Computed values

formula, space group, case, theory, "defect formation energy ΔHD,q (q = +1, EF = EV) [eV]", "defect formation energy ΔHD,q (q = 0, EF = EV) [eV]", "defect formation energy ΔHD,q (q = -1, EF = EV) [eV]", "defect formation energy ΔHD,q (q = -2, EF = EV) [eV]", "defect formation energy ΔHD,q (q = -3, EF = EV) [eV]"
YGaS3, Ama2, "Ni_{Ga}, in the growth environment that most promotes this defect", r2SCAN+rVV10 with HSE06 band edges, 1.18, 1.54, 2.68, 5.28, 8.82